Simulation summary

1. trigonal Na3Ba3SbBi2 [P31m], Lu replacing Ba, 1 of 9 replaced: r²SCAN+rVV10 (remark: doubtful: the moment doesn't fit the electron count, so bands are partly filled on this k-mesh) net magnetic moment of the simulation cell (spin only) 0.852 μ_B, maximum atom-resolved spin moment 0.168 μ_B